At the r²SCAN+D3(BJ) level, hexagonal C6N6O3 (P63/m) (1 GPa) shows a softest optical mode frequency at q = 0 (negative if unstable) of 74.35 cm-1.
At the DFT (PBEsol) level, rhombohedral ordered ZnHf0.5Ti0.5O3 (R3) shows a softest optical mode frequency at q = 0 (negative if unstable) of 98.66 cm-1, a mean electronic dielectric constant ε_∞ of 5.598, a static refractive index n(0) averaged over directions of 2.366 and a refractive index difference n_e − n_o of -0.060.
According to r2SCAN meta-GGA, orthorhombic La-Pt-Zn compound LaPt4Zn (Cmmm) has a softest optical mode frequency at q = 0 (negative if unstable) of 61.09 cm-1.
According to GFN1-xTB (tight binding), Ge3Si2C (P3m1) (+0.5% biaxial strain in the (10-10) plane) has a softest optical mode frequency at q = 0 (negative if unstable) of 56.71 cm-1.
According to DFT (PBEsol), orthorhombic AgTlTe (silver thallium telluride) (Pnma) has a softest optical mode frequency at q = 0 (negative if unstable) of 24.43 cm-1.
At the PET-MAD-S 1.6 (machine-learned potential) level, orthorhombic ordered AlP0.25As0.75 (Pmm2) shows a softest optical mode frequency at q = 0 (negative if unstable) of 89.41 cm-1, a lattice thermal conductivity (κ_xx + κ_yy + κ_zz)/3 at room temperature of 55.46 W/m-K and a Tr(κ_L)/3 at room temperature with zero isotopic mass variance of 55.46 W/m-K.
According to SevenNet-0 (machine-learned potential), H4NF (P-43m) (+4.5% shear strain between [110] and [001]) has a softest optical mode frequency at q = 0 (negative if unstable) of 186.5 cm-1.
At the DFT (PBEsol) level, SnN3Cl (P21/m) shows a softest optical mode frequency at q = 0 (negative if unstable) of -27.14 cm-1, a mean electronic dielectric constant ε_∞ of 6.124 and a static refractive index n(0) averaged over directions of 2.475.
At the vdW-DF-cx level, tetragonal W-Ir-Ru compound W2IrRu (I4/mmm) shows a softest optical mode frequency at q = 0 (negative if unstable) of 129.5 cm-1.
At the vdW-DF3-opt2 level, tetragonal KNa2VO4 (potassium sodium vanadium oxide) (I-42m) (5 GPa) shows a softest optical mode frequency at q = 0 (negative if unstable) of 143.4 cm-1.
At the PET-OMat-S (machine-learned potential) level, tetragonal Sc-Ir-In compound ScIr2In (P4/mmm) shows a softest optical mode frequency at q = 0 (negative if unstable) of 99.84 cm-1.
At the MACE-MPA-0 (machine-learned potential) level, η-Sn4Au (Ccce) (-3% uniaxial deformation along [100]) shows a softest optical mode frequency at q = 0 (negative if unstable) of 19.93 cm-1.
According to HSE12s, Lu3YO (Pm-3m) (at 0.5 GPa) has a softest optical mode frequency at q = 0 (negative if unstable) of 77.95 cm-1.
At the r2SCAN meta-GGA level, trigonal TaGe (tantalum germanide) (P3m1) (remark: doubtful: it relaxed to a cell whose proportions differ from the given one's by over 8%) shows a softest optical mode frequency at q = 0 (negative if unstable) of 62.02 cm-1.
At the r2SCAN meta-GGA level, orthorhombic ordered Sr0.5Ca0.5NbB4 (Immm) shows a softest optical mode frequency at q = 0 (negative if unstable) of 155.2 cm-1.
According to DFT (PBEsol), tetragonal BaPdGe3 (barium palladium germanide) (I4mm) (-3% uniaxial deformation along [110], cell otherwise fixed) has a softest optical mode frequency at q = 0 (negative if unstable) of 100.3 cm-1.